First-principles data

PbCdZnO4 in Imma was studied in DFT-r2SCAN, where its E above hull equals 58 meV atom⁻¹, its E_coh per atom equals 3.60 eV atom⁻¹, its density equals 7.91 g/cm^3 and its ΔH_f (incl. SOC) equals -1.176 eV atom⁻¹.